First-principles data

formula  symmetry  case  method  result  measured
orthorhombic MoMnNi2P4  Pmm2  -  DFT (r2SCAN)  distance to the convex hull 54 meV atom⁻¹; cohesive energy per atom 4.49 eV atom⁻¹; density of states at the Fermi level 0.28 per eV per atom; γ_band 5.36 mJ/(mol K²); density 6.27 g/cm³  -
SrAu2As4  Fddd  -  r2SCAN+rVV10  distance to the convex hull 44 meV atom⁻¹; cohesive energy per atom 3.53 eV atom⁻¹; density of states at the Fermi level 0.02 per eV per atom; γ_band 0.42 mJ/(mol K²); density 7.64 g/cm³; formation energy with SOC -0.410 eV atom⁻¹  -
mooihoekite (Cu9Fe9S16)  -  -  DFT (r2SCAN)  distance to the convex hull 32 meV atom⁻¹; cohesive energy per atom 4.14 eV atom⁻¹; density of states at the Fermi level 0.27 per eV per atom; γ_band 22.1 mJ/(mol K²); density 4.44 g/cm³  density = 4.37 g/cm³ (mooihoekite, from X-ray cell)
Ra2MgCl6  P21/c  -  r2SCAN+rVV10  S_vib at 50 K 60.3 J/(mol K); S_vib at 100 K 144.0 J/(mol K); S_vib at 200 K 269.1 J/(mol K); S_vib at 298 K 351.9 J/(mol K); S_vib at 600 K 504.0 J/(mol K); S_vib at 1000 K 618.3 J/(mol K)  -
cubic Nb15In  Pm-3m  [001], [110] shear strain component = +4.5%  PBEsol+DMFT  Sommerfeld coefficient γ 48.80 mJ/(mol K²)  -
Mg2Zr3TaN6  C2/m  -  DFT (r2SCAN)  distance to the convex hull 69 meV atom⁻¹; cohesive energy per atom 6.36 eV atom⁻¹; density of states at the Fermi level 0.28 per eV per atom; γ_band 7.8 mJ/(mol K²); density 7.26 g/cm³; formation energy with SOC -1.593 eV atom⁻¹  -
Pd2Sc2O7  Fd-3m  -  DFT (r2SCAN)  heat capacity at constant volume (50 K) 16 J/(mol K); heat capacity at constant volume (100 K) 66 J/(mol K); heat capacity at constant volume (200 K) 151 J/(mol K); heat capacity at constant volume (298 K) 200 J/(mol K); heat capacity at constant volume (600 K) 251 J/(mol K); heat capacity at constant volume (1000 K) 265 J/(mol K)  -
orthorhombic Zr5Sn  Cmmm  -  DFT (r2SCAN)  distance to the convex hull 33 meV atom⁻¹; cohesive energy per atom 5.53 eV atom⁻¹; density of states at the Fermi level 0.86 per eV per atom; γ_band 12.12 mJ/(mol K²); density 7.00 g/cm³; formation energy with SOC -0.248 eV atom⁻¹  -
EuZn13  Fm-3c  -  DFT (r2SCAN)  distance to the convex hull 1 meV atom⁻¹; cohesive energy per atom 1.74 eV atom⁻¹; density of states at the Fermi level 0.16 per eV per atom; γ_band 5.3 mJ/(mol K²); density 7.62 g/cm³  -
VMo2Al  Ama2  -  DFT (r2SCAN)  distance to the convex hull 5 meV atom⁻¹; cohesive energy per atom 5.15 eV atom⁻¹; density of states at the Fermi level 0.59 per eV per atom; γ_band 5.56 mJ/(mol K²); density 7.66 g/cm³  -
hexagonal Hf2TiMnAl3  P6mm  -2% [11-20] uniaxial strain  PBEsol+DMFT  Sommerfeld coefficient γ 34.839 mJ/(mol K²)  -
cubic HfZr3CN3  Pm-3m  -  DFT (r2SCAN)  distance to the convex hull 30 meV atom⁻¹; cohesive energy per atom 7.40 eV atom⁻¹; density of states at the Fermi level 0.29 per eV per atom; γ_band 5.36 mJ/(mol K²); density 8.62 g/cm³; formation energy with SOC -1.721 eV atom⁻¹  -
rhombohedral Sr3Sc(BO3)3  R-3  -  DFT (r2SCAN)  S_vib at 50 K 18 J/(mol K); S_vib at 100 K 75 J/(mol K); S_vib at 200 K 195 J/(mol K); S_vib at 298 K 293 J/(mol K); S_vib at 600 K 509 J/(mol K); S_vib at 1000 K 694 J/(mol K)  -
orthorhombic MgB4O7  Cmcm  -  DFT (r2SCAN)  heat capacity at constant volume (50 K) 4 J/(mol K); heat capacity at constant volume (100 K) 26 J/(mol K); heat capacity at constant volume (200 K) 90 J/(mol K); heat capacity at constant volume (298 K) 146 J/(mol K); heat capacity at constant volume (600 K) 238 J/(mol K); heat capacity at constant volume (1000 K) 274 J/(mol K)  -
monoclinic ordered Hf0.5Ti0.5Si  C2  -  PBEsol+DMFT  Sommerfeld coefficient γ 1.696 mJ/(mol K²)  -
monoclinic CoFe  C2/m  under biaxial strain of +3% in the (001) plane, other dimensions fixed  PBEsol+DMFT  Sommerfeld coefficient γ 19.126 mJ/(mol K²)  -
Co2Al2Si  P-3m1  +2% uniaxial strain along [0001], other dimensions held  PBEsol+DMFT  Sommerfeld coefficient γ 8.910 mJ/(mol K²)  -
tetragonal SrRhPtSi2  I-4m2  -  DFT (r2SCAN)  distance to the convex hull 58 meV atom⁻¹; cohesive energy per atom 5.39 eV atom⁻¹; density of states at the Fermi level 0.59 per eV per atom; γ_band 6.95 mJ/(mol K²); density 8.19 g/cm³; formation energy with SOC -0.930 eV atom⁻¹  -
trigonal Ni2Cu  P-3m1  (0001)-plane biaxial strain: -0.75%  PBEsol+DMFT  Sommerfeld coefficient γ 38.64 mJ/(mol K²)  -
monoclinic K2CuTe2  C2/m  -  r2SCAN+rVV10  distance to the convex hull 45 meV atom⁻¹; cohesive energy per atom 2.97 eV atom⁻¹; density of states at the Fermi level 0.28 per eV per atom; γ_band 3.25 mJ/(mol K²); density 4.01 g/cm³; formation energy with SOC -0.774 eV atom⁻¹  -
monoclinic NbMoAl6  C2/m  (010) face, 3.9 Å thin film  PBEsol+DMFT  Sommerfeld coefficient γ 24.656 mJ/(mol K²)  -
cubic SrPt2  Fd-3m  -  r2SCAN+rVV10, harmonic, at constant volume  harmonic heat capacity CV at 298 K (r2SCAN) 72.6 J/(mol K)  -
monoclinic La6GeTe5  C2/m  -  r2SCAN+rVV10  distance to the convex hull 0.0 meV atom⁻¹; cohesive energy per atom 5.26 eV atom⁻¹; density of states at the Fermi level 0.52 per eV per atom; γ_band 14.8 mJ/(mol K²); density 6.41 g/cm³; formation energy with SOC -1.758 eV atom⁻¹  -
hexagonal Ca3FeN3  P63/m  -  DFT (r2SCAN)  distance to the convex hull 0.0 meV atom⁻¹; cohesive energy per atom 4.54 eV atom⁻¹; density of states at the Fermi level 0.16 per eV per atom; γ_band 2.59 mJ/(mol K²); density 3.28 g/cm³  -